{"compound": "LiGaSn", "space_group": "#187", "method": "r2SCAN", "volume [Å³ per atom]": 20.9}
{"compound": "Cd2Cr3RhTe8", "space_group": "#15", "method": "r2SCAN", "largest atomic moment [μB]": 3.17, "magnetisation [T]": 0.27, "lead of parallel spins over the best other order [meV per magnetic atom]": 12}
{"compound": "L12 LaPd3", "space_group": "Pm-3m", "system": "-3.6% biaxial strain in the (001) plane, other dimensions held", "method": "PET-OMAD-S (machine-learned potential)", "energy relative to the unstrained cell [meV/atom]": 82.44, "mean in-plane stress, positive in tension [GPa]": -18.16}
{"compound": "2H-SnS2", "system": "+0.75% equibiaxial strain in (0001)", "method": "MACE-MPA-0+D3(BJ) (machine-learned potential)", "volume [Å³ per atom]": 22.4}